Ir3Ge2 (P-3m1); r2SCAN, intrinsic part, bands filled at 300 K; spin Hall conductivity in r2SCAN: 101 ħ/e S/cm; spin Hall conductivity in r2SCAN with the spin along its own flow: 103 ħ/e S/cm